crystal & symmetry & case & theory & result \\
\hline
tetragonal lead bromide fluoride & P4/nmm & - & DFT-r2SCAN & rms displacement along one axis at 0 K (Pb) 0.041 Å; rms displacement along one axis at 0 K (Br) 0.051 Å; rms displacement along one axis at 0 K (F) 0.069 Å \\
tetragonal molybdenum monoboride & - & B 1s photoelectron line & DFT-HSE06 & binding energy from the Fermi level 188.68 eV \\
tetragonal HfMnPt2 & P4/mmm & - & DFT-r2SCAN & states at the Fermi level per eV per atom of its element (Hf 5d) 0.40; states at the Fermi level per eV per atom of its element (Mn 3d) 0.37; states at the Fermi level per eV per atom of its element (Pt 5d) 0.15 \\
monoclinic PdRe2O8 & C2/c & - & G0W0 with the Bethe-Salpeter equation (from r²SCAN) & calculated optical gap by G0W0 and the Bethe-Salpeter equation 1.89 eV; energy of the lowest direct exciton by G0W0 and the Bethe-Salpeter equation 1.89 eV; binding energy of the lowest singlet exciton on G0W0's levels 1.39 eV \\